Computed values

Crystal & Space group & Method & Total spin moment [μB/formula unit] \\
\hline
Mn₃Pd₂₀P₆ & Fm-3m & r²SCAN & 4.70 \\